[HSE06] Sr2BiSbO6 [R-3, no. 148] (remark: doubtful: the cell and its end members may not have kept one structure): formation energy referenced to the R-3 phases of SrBiO3 and SrSbO3 = -147.1 meV atom⁻¹